First-principles data

r2SCAN predicts that Er4Al (I4/mmm) has a conventional cell volume of 276.4 Å³ and a number of formula units Z of 2.
PBE predicts that monoclinic Nb₂S₅ (C2/m) has a cell volume V of 433.6 Å³, a number of formula units Z of 2 and a volume per atom of 30.97 Å³.
OFR2 gives tetragonal ZrAgSn (I4mm) a volume of the conventional unit cell (Z = 2) of 123.3 Å³.
PBEsol gives zinc-blende CuBr a cell volume (8 atoms) of 174.6 Å³.
r2SCAN predicts that tetragonal Ba₃Hf₂Se₇ (I4/mmm) has a volume of the conventional unit cell of 721.4 Å³, a number of formula units Z of 2 and a volume per atom of 30.06 Å³.
r2SCAN predicts that trigonal Gd₂NH₂F (P-3m1) has a unit cell volume of 68.46 Å³ and a number of atoms in the cell of 6.
r²SCAN+U predicts that tetragonal CsMnF₄ (P4/mmm) has a conventional cell volume of 100.7 Å³, a number of formula units Z of 1 and a volume per atom of 16.79 Å³.
r2SCAN predicts that triclinic Ag₇V₈O₂₄ (P1) has a unit cell volume of 493.4 Å³ and a number of atoms in the cell of 39.
r²SCAN+rVV10 gives RhPt2Ni2Al5 (P4/mmm) a volume of the unit cell of 130.3 Å³ and a number of formula units Z of 1.
r2SCAN gives monoclinic V₆S₅Cl₂ (Cm) a conventional cell volume (26 atoms) of 449.3 Å³.
SevenNet-0 (machine-learned potential) predicts that orthorhombic ordered Hf₀.₂₅Zr₀.₇₅O₂ (Amm2) has a conventional cell volume of 279.0 Å³ and a number of atoms in the cell of 24.
r²SCAN+D4 gives stibnite Sb₂S₃ (Pnma) a volume of the conventional unit cell of 498.6 Å³ and a number of formula units Z of 4.
MACE-MPA-0 (machine-learned potential) predicts that Tl2TaCl2Br4 (C2/m) has a cell volume V (18 atoms) of 588.7 Å³.
PBE gives Pt3Be2Pb (P6/mmm) a unit cell volume of 93.90 Å³ and a number of atoms in the cell of 6.
r²SCAN+rVV10 gives orthorhombic (NO₂)RuF₆ (Cmmm) a volume of the unit cell (20 atoms) of 249.0 Å³.
r²SCAN+U gives triclinic NaLiMn₂O₅ (P-1) a unit cell volume (Z = 2) of 187.6 Å³ and a volume per atom of 10.42 Å³.
OFR2 predicts that trigonal Cs₂SnH₆ (P-3m1) has a unit cell volume of 156.9 Å³ and a number of formula units Z of 1.
PBEsol predicts that triclinic Mg₂Zn₃CdS₂Se₄ (P1) has a unit cell volume of 280.0 Å³, a number of formula units Z of 1 and a volume per atom of 23.34 Å³.
MACE-MPA-0 (machine-learned potential) gives trigonal ordered Cd₀.₅Mg₀.₅S₀.₅Se₀.₅ (P3m1) a unit-cell volume (4 atoms) of 106.8 Å³ and a volume per atom of 26.70 Å³.
HSE06+D3 gives TiP2O6F2 (P-3) a conventional cell volume of 143.3 Å³ and a number of atoms in the cell of 11.
r2SCAN gives tetragonal ScAl₂Ge (I4/mmm) a unit cell volume (8 atoms) of 138.6 Å³ and a volume per atom of 17.33 Å³.
LDA predicts that monoclinic KMgCuSe₂ (P2/c) has a unit cell volume of 240.1 Å³, a number of formula units Z of 2 and a volume per atom of 24.01 Å³.
GFN1-xTB (tight binding) predicts that monoclinic ordered Mo₀.₅W₀.₅Se₁.₇₅S₀.₂₅ (Cm) (remark: doubtful: it relaxed to a cell whose proportions differ from the given one's by over 8%) has a cell volume (24 atoms) of 457.1 Å³ and a volume per atom of 19.04 Å³.
PBEsol gives orthorhombic AgGaSnSe₄ (Imma) a unit cell volume of 670.5 Å³ and a number of formula units Z of 4.